According to r2SCAN, NaNbO3 (space group #62) has a cell volume (Z = 4) of 257.8 Å³.
At the SevenNet-l3i5+D3(BJ) (machine-learned potential) level, tetragonal BaTiO3 (space group P4mm) shows a unit cell volume of 65.33 Å³, a number of formula units Z of 1 and a volume per atom of 13.07 Å³.
At the r2SCAN level, ScAlTa2O8 (space group #65) shows a volume of the unit cell of 265.6 Å³ and a number of atoms in the cell of 24.
At the PET-OMAD-S (machine-learned potential) level, ZrTaC2 (space group #166) shows a conventional cell volume (hexagonal axes) of 140.6 Å³ and a number of atoms in the cell of 12.
At the MACE-MPA-0 (machine-learned potential) level, SiGe9 (space group #160) shows a volume of the conventional unit cell (hexagonal axes, 30 atoms) of 690.9 Å³.
According to r2SCAN+D3(BJ), Sn2S3Se (space group #1) has a volume of the conventional unit cell of 169.0 Å³ and a number of formula units Z of 1.
According to CHGNet 0.3.0 (machine-learned potential), Ti4CrN4 (space group #87) has a unit cell volume (18 atoms) of 185.8 Å³ and a volume per atom of 10.32 Å³.
According to r2SCAN+rVV10, Zr2Se3 (space group #148) has a unit-cell volume (hexagonal axes, Z = 6) of 700.5 Å³ and a volume per atom of 23.35 Å³.
At the r2SCAN level, CaInGaO4 (space group P4122) shows a unit-cell volume (28 atoms) of 353.4 Å³ and a volume per atom of 12.62 Å³.
According to r2SCAN, Tm5H4F11 (space group #164) has a unit cell volume of 266.0 Å³ and a number of atoms in the cell of 20.
According to PBEsol, In4AlAs2NSb2 (space group #8) has a unit cell volume of 511.5 Å³ and a number of atoms in the cell of 20.
At the r2SCAN level, Ga3AlN3Sb (space group #25) shows a cell volume V of 126.5 Å³ and a number of atoms in the cell of 8.
According to PBEsol, ZrPdNi2Si4 (space group #6) has a unit-cell volume (Z = 2) of 224.2 Å³.
At the r2SCAN level, Mg2BiN (space group #166) shows a unit cell volume (hexagonal axes) of 211.0 Å³ and a number of atoms in the cell of 12.
At the PBEsol level, BaAu5 (space group P6/mmm) shows a unit cell volume (6 atoms) of 128.3 Å³.
According to r2SCAN+D4, PSeCl (space group #156) has a unit cell volume of 66.34 Å³, a number of atoms in the cell of 3 and a volume per atom of 22.11 Å³.
At the HSE06 level, WPd2Ag (space group #123) shows a cell volume V (Z = 1) of 62.08 Å³.
According to r2SCAN, Y3SbAs2 (space group #164) has a unit cell volume (6 atoms) of 158.0 Å³ and a volume per atom of 26.34 Å³.
At the SOGGA level, Au2Ag3In (space group #187) shows a volume of the conventional unit cell (Z = 1) of 104.4 Å³.
According to r2SCAN, Fe4O5 (space group #63) has a volume of the unit cell of 351.4 Å³, a number of atoms in the cell of 36 and a volume per atom of 9.760 Å³.
At the r2SCAN+rVV10 level, anti-CdCl2-type Cs2O shows a volume of the conventional unit cell (hexagonal axes, Z = 3) of 287.1 Å³.
According to HSE06, Lu2IrNi3 (space group #166) has a cell volume (hexagonal axes) of 274.4 Å³ and a number of formula units Z of 3.
According to r2SCAN+U, Lu2CuFeO5 (space group R3m) has a conventional cell volume (hexagonal axes) of 356.9 Å³ and a number of atoms in the cell of 27.
At the PBE+D3(BJ) level, cubic perovskite LaAlO3 shows a conventional cell volume of 54.58 Å³, a number of formula units Z of 1 and a volume per atom of 10.92 Å³.